According to DFT (r2SCAN), a Ta dopant on a Ti site in tin titanium oxide Sn2TiO4 in P42/mbc (1/4 substitution) has a lattice constant a of 8.594 Å, a length of lattice vector c of 5.952 Å, an avg. dopant–NN distance (6 neighbors) of 2.004 Å and a ΔV/V (per-atom volumes) of 1.909 %.
At the hybrid DFT (HSE06) level, interstitial H in sodium copper hydride Na2CuH3 in Cmce shows a (+/0) level relative to the valence band maximum of 1.58 eV, a (+/0) level's depth below the conduction band minimum of 2.07 eV, a (0/-) level relative to the valence band maximum of 1.73 eV and a (0/-) level's depth below the conduction band minimum of 1.92 eV.
According to HSE06, with the vacuum from r2SCAN+rVV10, the (100) surface of AlAsO4 (aluminum arsenate) in I-4 has a surface ionization energy I from DFT-HSE06 of 11.47 eV and a surface HSE06 electron affinity of 4.83 eV.
At the r2SCAN+rVV10 level, CaLaCoCu in C2 shows a density of states within about 0.4 eV of the Fermi energy of 0.720 states/eV per atom.
At the DFT (r2SCAN) level, CaYIn2 intermetallic in Fm-3m shows a volume per atom of 27.3 Å³/atom.
At the DFT (PBEsol) level, TaMo2Pt intermetallic in Ama2 shows a lowest optical phonon frequency at Γ (imaginary shown as negative) of 73.81 1/cm.
At the hybrid DFT (HSE06) level, the manganese vanadium oxide Mn3VO8 in Cmc21 shows a calculated Eg of 2.25 eV.
According to r2SCAN with HSE06 band edges, interstitial In in barium indium oxide BaIn2O4 in P21/m (remark: further charges may be stable) has a luminescence band width at 300 K for capture of a hole by the defect with charge +1 of 0.57 eV.
At the DD-RSH-CAM level, a vacancy on the Ag sublattice in silver zinc indium telluride AgZnInTe3 in Cm shows a (0/-) level relative to the valence band maximum of 0.03 eV and a (0/-) level's depth below the conduction band minimum of 1.29 eV.
At the r2SCAN+U level, the copper manganese chromium oxide CuMn2CrO6 in P1 shows an elastic stiffness C44 of 64.7 GPa, an elastic stiffness C55 of 95.0 GPa, an elastic stiffness C66 of 95.3 GPa, an elastic stiffness C14 of 0.8 GPa, an elastic stiffness C15 of -1.1 GPa and an elastic stiffness C16 of 21.3 GPa.
According to hybrid DFT (HSE06), a Sn dopant on a Si site in amorphous Si0.3636N0.1818O0.4545 (remark: this method failed its lab check in oxides; a learned potential made the glass; HSE06 spreads holes too much in silica; the carrier often lies away from the defect) has a standard deviation of the (+1/0) charge transition level above the VBM across sites of 0.13 eV.
At the r2SCAN+rVV10 with HSE06 band edges level, a cubic gallium nitride (100)/rock-salt lithium fluoride (100) heterostructure shows a barrier height for holes going from GaN to LiF of 5.49 eV and a barrier height for electrons going from LiF to GaN of -3.36 eV.
According to DFT (PBEsol), AlCoNiCu intermetallic in Pmmm has a volume per atom of 11.1 Å³/atom.
According to DFT (r2SCAN), the hafnium zirconium iodide HfZrI8 in C2 has a bulk modulus K of 6 GPa.
At the HSE06 + SOC level, the MgS1−xSex (x = 0.875)/Zn0.3125Mg0.6875Se0.75Te0.25 heterojunction, coherently strained to (110)-oriented InP shows a barrier height for electrons going from MgS0.125Se0.875 to Zn0.3125Mg0.6875Se0.75Te0.25 of -0.116 eV, a barrier height for holes going from MgS0.125Se0.875 to Zn0.3125Mg0.6875Se0.75Te0.25 of -0.889 eV, a calculated band gap of MgS0.125Se0.875 of 3.573 eV and a calculated band gap of Zn0.3125Mg0.6875Se0.75Te0.25 of 2.567 eV.
According to DFT (r2SCAN), ScTaO4 in P21/c (remark: without LO-TO splitting) has a highest phonon wavenumber at q = 0 (without LO–TO splitting) of 865 1/cm.